Simulation summary

Crystal & Symmetry & Theory & Result \\
\hline
tetragonal cesium copper fluoride (CsCuF$_4$) & P4/mmm, no. 123 & r2SCAN & a-axis length 3.897 angstrom; lattice parameter c 6.203 angstrom; ρ 4.803 g/cc; avg. NN distance r$_{NN}$ 2.058 angstrom \\
rock-salt gallium monophosphide & Fm-3m, no. 225 & r2SCAN & a-axis length 5.118 angstrom \\